Simulation summary

BaGeAs2 (space group I-42d) was studied in HSE06+D3, where its calculated band gap equals 0.48 eV. C16H16N2Te4 (space group P-1) was studied in DFT-LDA, where its average electron effective mass equals 0.99 m₀. Within r²SCAN with HSE06 band edges, Li_{i} in LiPrO2 (space group P2_1/c) (in the growth that favours it most) (remark: further charges may be stable) is found to have a defect formation energy at mid-gap of -0.75 eV. Within r²SCAN+U+rVV10, Tl2FeSnCl6 (space group P-1) is found to have an electron effective mass along an axis tilted 14 degrees from [101] of 1.7 m₀, a conduction-band effective mass 9° off the ac-plane normal of 1.9 m₀ and an electron effective mass along an axis tilted 11 degrees from [10−1] of 2.2 m₀. Within r²SCAN with HSE06 band edges, Mg_{La} in La3CuGeS7 (space group P6_3) (in the growth that favours it most) (remark: further charges may be stable) is found to have a defect formation energy at mid-gap of 0.96 eV. The (101) surface of SrZrO3 (space group Pnma) was studied in GGA-PBEsol, where its surface energy γ equals 1.18 J m⁻². Within r²SCAN+rVV10, C8H17NO2 (space group P2_1) is found to have a formation energy from the elements of -0.33 eV atom⁻¹. Pd5AgGe (space group P4/mmm) was studied in r²SCAN, where its density of states at the Fermi energy equals 0.36 per eV per atom. Within GGA-PBEsol, Pt2PdCu3 (space group P4/mmm) is found to have an elastic constant C33 of 222.8 GPa, an elastic constant C44 of 104.4 GPa, a direction-averaged Drude plasma frequency of 6.414 eV, an unscreened plasma energy in the basal plane of 6.667 eV, an unscreened plasma frequency along c of 5.877 eV and a ⟨ρλ⟩ (orientational average) of 7.620 10⁻¹⁶ Ω m². ordered GeS0.4Se0.6 (space group R-3m) was studied in GGA-PBEsol, where its min. optical phonon freq. at Γ (imag. as negative) equals -86.10 cm⁻¹. Within r²SCAN+rVV10, Rb3AcBr6 (space group P21/c) is found to have an average Bader volume per Rb atom of 29.6 Å³, an average Bader volume per Ac atom of 25.4 Å³ and an average Bader volume per Br atom of 46.9 Å³. Within HSE06+D3(BJ), ordered BiI0.5Br2.5 (space group P1) is found to have an incompressibility of 14 GPa.